Calculated properties

Mn2Pd8Ta (#12) | r2SCAN | energy above hull: 60 meV/atom | cohesive energy: 4.71 eV/atom | states at Fermi level: 0.48 per eV per atom | unenhanced Sommerfeld coefficient: 12.5 mJ/(mol K²) | density: 11.47 g/cm³ | formation energy with spin-orbit coupling: -0.415 eV/atom
InNi2Te3 (#164) | r2SCAN+rVV10 | energy above hull: 16 meV/atom | cohesive energy: 3.60 eV/atom | states at Fermi level: 0.40 per eV per atom | unenhanced Sommerfeld coefficient: 5.70 mJ/(mol K²) | density: 7.59 g/cm³ | formation energy with spin-orbit coupling: -0.262 eV/atom